DFT results

Q: What does PW91 give for Ga3AlP4 (Amm2)?
A: The volume of the conventional unit cell is 338.3 Å³, the number of atoms in the cell is 16 and the volume per atom is 21.14 Å³.

Q: What does optB88-vdW give for LiGaSe2 (P-4m2)?
A: The conventional cell volume (Z = 1) is 93.64 Å³.